Q: What does r2SCAN+rVV10 give for I2OW (P-1)?
A: The atomic volume is 32.4 A^3/atom.

Task: estimate the r2SCAN result for Ir3Si2Y (Imma).
Answer: atomic volume 16.0 A^3/atom